Calculated properties

According to r²SCAN, tetragonal intermetallic Hf$_3$ZrPt$_{12}$ (space group P4/mmm) has a unit cell volume of 258.1 Å³, a number of formula units Z of 1 and a volume per atom of 16.13 Å³. According to r²SCAN, Mo2Fe2IrPt2 (space group I4/mmm) has a unit cell volume of 200.3 Å³ and a number of atoms in the cell of 14. At the PET-OMAD-S (machine-learned potential) level, rhombohedral intermetallic Sc$_4$AuAg$_2$Cd (space group R$\bar{3}$m) shows a unit cell volume (hexagonal axes, 24 atoms) of 470.5 Å³ and a volume per atom of 19.60 Å³. At the LDA level, trigonal ordered In$_{0.25}$Al$_{0.75}$As$_{0.25}$Sb$_{0.75}$ (space group P3m1) shows a unit cell volume of 223.4 Å³ and a number of atoms in the cell of 8. At the PBEsol level, rhombohedral Lu$_2$InSe (lutetium indium selenide) (space group R$\bar{3}$m) shows a unit cell volume (hexagonal axes, 12 atoms) of 285.6 Å³. At the PBEsol level, RuNbSb half-Heusler shows a unit cell volume (12 atoms) of 229.4 Å³. According to HSE06, orthorhombic Pd$_2$SrAs$_2$P$_2$ (space group Immm) has a unit cell volume (Z = 2) of 295.7 Å³. At the PET-OMat-S (machine-learned potential) level, tetragonal intermetallic AlPdAu$_6$ (space group I4/mmm) shows a unit cell volume of 274.5 Å³ and a number of formula units Z of 2.